{"formula": "In₄MgSb₄S", "sg": "R3m", "xc": "PET-OMat-S (machine-learned potential)", "cell volume (hexagonal axes) [Å³]": 1024, "number of atoms in the cell": 30}
{"formula": "bcc Ta", "xc": "DFT (PBEsol)", "unit cell volume (2 atoms) [Å³]": 35.42}
{"formula": "Pt₄RhCo", "sg": "Cmmm", "xc": "DFT (PBEsol)", "cell volume (Z = 2) [Å³]": 169.5, "volume per atom [Å³]": 14.12}
{"formula": "Fe₁₂ZnSr₁₂Ba₅N₂₄", "sg": "P1", "xc": "DFT (r2SCAN)", "cell volume [Å³]": 1002, "number of atoms in the cell": 54, "volume per atom [Å³]": 18.56}
{"formula": "α-Ta₂C", "sg": "P-3m1", "xc": "DFT (PBEsol)", "volume of the conventional unit cell (Z = 1) [Å³]": 40.92, "volume per atom [Å³]": 13.64}
{"formula": "Cs₂N₃Br", "sg": "P4/mbm", "xc": "optB88-vdW", "unit cell volume (12 atoms) [Å³]": 314.9}
{"formula": "CuAgCo", "sg": "P3m1", "xc": "MACE-MPA-0 (machine-learned potential)", "remark": "not the ground state", "unit cell volume (3 atoms) [Å³]": 41.50, "volume per atom [Å³]": 13.83}
{"formula": "SbBr₃", "sg": "P6₃", "xc": "PET-MAD-S 1.6+D3(BJ) (machine-learned potential)", "conventional cell volume (8 atoms) [Å³]": 288.9, "volume per atom [Å³]": 36.11}
{"formula": "Ru₄NbGe₃", "sg": "Pmmm", "xc": "PET-MAD-S 1.6 (machine-learned potential)", "unit-cell volume [Å³]": 114.1, "number of formula units Z": 1, "volume per atom [Å³]": 14.26}
{"formula": "TaTlO₃", "sg": "P2₁/c", "xc": "DFT (r2SCAN)", "unit-cell volume (40 atoms) [Å³]": 662.4}
{"formula": "AlIn₄P₃Sb₂", "sg": "Imm2", "xc": "hybrid DFT (HSE06)", "cell volume (20 atoms) [Å³]": 559.7, "volume per atom [Å³]": 27.98}
{"formula": "ScHBrI", "sg": "P63mc", "xc": "r2SCAN+D3(BJ)", "unit-cell volume (Z = 2) [Å³]": 171.9}
{"formula": "CuSbTe₂", "sg": "Cmmm", "xc": "DFT (PBEsol)", "cell volume [Å³]": 195.2, "number of formula units Z": 2}
{"formula": "TaCrSr₂O₆", "sg": "P4/mbm", "xc": "PET-OMat-S (machine-learned potential)", "remark": "not the ground state", "unit cell volume (20 atoms) [Å³]": 254.4}
{"formula": "AgIr₃V₂", "sg": "P4/mmm", "xc": "DFT (PBEsol)", "unit-cell volume (6 atoms) [Å³]": 84.91, "volume per atom [Å³]": 14.15}
{"formula": "Li9Al4Sn5", "sg": "P-3m1", "xc": "DFT (r2SCAN)", "cell volume [Å³]": 347.2, "number of atoms in the cell": 18, "volume per atom [Å³]": 19.29}
{"formula": "BaLuMgO₅B", "sg": "P4bm", "xc": "DFT (r2SCAN)", "unit cell volume [Å³]": 214.0, "number of atoms in the cell": 18, "volume per atom [Å³]": 11.89}
{"formula": "Ga₃Zr", "sg": "I4/mmm", "xc": "DFT (r2SCAN)", "volume of the unit cell [Å³]": 137.5, "number of formula units Z": 2}
{"formula": "VGaO₄", "sg": "Cmcm", "xc": "HSEsol", "conventional cell volume (24 atoms) [Å³]": 268.8}
{"formula": "La2YAg6Al6", "sg": "Fmmm", "xc": "PET-OMat-S (machine-learned potential)", "unit cell volume [Å³]": 1278, "number of atoms in the cell": 60}
{"formula": "Al₂RaSe₄", "sg": "I422", "xc": "r2SCAN+rVV10", "cell volume V (Z = 2) [Å³]": 417.1}
{"formula": "BaAuCdGe2", "sg": "I-4m2", "xc": "LAK", "unit cell volume (Z = 2) [Å³]": 252.7, "volume per atom [Å³]": 25.27}
{"formula": "SnNb2O7", "sg": "Pnna", "xc": "r2SCAN+rVV10", "cell volume V [Å³]": 479.6, "number of atoms in the cell": 40}
{"formula": "Ag₃CdAu₂Pd₆", "sg": "I4mm", "xc": "TM", "cell volume V [Å³]": 381.2, "number of formula units Z": 2}